DFT results

At the r²SCAN+rVV10 level, indium triiodide (InI3) [R-3] shows a unit cell volume (hexagonal axes) of 935.3 Å³, a number of formula units Z of 6 and a volume per atom of 38.97 Å³.

According to PET-MAD-S 1.6 (machine-learned potential), NbRu intermetallic [R-3m] (remark: doubtful: it relaxed to a cell whose proportions differ from the given one's by over 8%) has a unit cell volume (hexagonal axes, 6 atoms) of 96.67 Å³.

At the r²SCAN level, β-manganese gallium sulfide shows a cell volume V (Z = 4) of 618.2 Å³.

At the MACE-MPA-0 (machine-learned potential) level, Pt2Fe3 intermetallic [Immm] shows a cell volume V of 137.0 Å³ and a number of formula units Z of 2.

At the LAK level, chalcopyrite-type zinc silicon diphosphide shows a conventional cell volume (16 atoms) of 311.2 Å³ and a volume per atom of 19.45 Å³.

According to MACE-MPA-0 (machine-learned potential), LuRh3C [Pm-3m] has a unit cell volume of 70.36 Å³ and a number of atoms in the cell of 5.

According to PET-OMat-S (machine-learned potential), NiAl2 intermetallic [P2_1/m] has a cell volume V of 81.58 Å³ and a number of atoms in the cell of 6.

At the LDA level, scandium indium nitride (Sc3InN4) [Cmmm] shows a volume of the conventional unit cell of 179.3 Å³, a number of formula units Z of 2 and a volume per atom of 11.21 Å³.

At the PET-OMAD-S (machine-learned potential) level, Lu3ZrP4 [Pm-3m] shows a volume of the conventional unit cell (Z = 1) of 155.3 Å³.

According to r²SCAN, CuAu-ordered AlGaAs2 has a unit-cell volume of 91.27 Å³, a number of atoms in the cell of 4 and a volume per atom of 22.82 Å³.

At the HSE06 level, scandium aluminum silicide (Sc3AlSi2) [Immm] shows a cell volume V (12 atoms) of 224.5 Å³ and a volume per atom of 18.71 Å³.

According to r²SCAN+rVV10, Ba2Ce3Se8 [C2/m] has a cell volume of 904.0 Å³ and a number of formula units Z of 2.

According to r²SCAN, elemental silicon (Si) [Ia-3] has a unit cell volume of 293.3 Å³ and a number of atoms in the cell of 16.

At the r²SCAN level, Sr5Zn2In intermetallic [I4/mcm] shows a volume of the unit cell of 1185 Å³, a number of atoms in the cell of 32 and a volume per atom of 37.02 Å³.

At the r²SCAN+rVV10 level, Sr2SiS4 [P21] shows a unit-cell volume (14 atoms) of 338.1 Å³.

At the r²SCAN level, norsethite barium magnesium carbonate [R-3c] shows a volume of the unit cell (hexagonal axes, 60 atoms) of 730.8 Å³ and a volume per atom of 12.18 Å³.